formula; symmetry; theory; result
KIr4O8; I4/m, No. 87; r2SCAN; "unit cell volume 317.2 Å³; number of atoms in the cell 26; volume per atom 12.20 Å³"
Sn2GeSi; P-4m2, No. 115; LAK; "unit cell volume 117.8 Å³; number of formula units Z 1"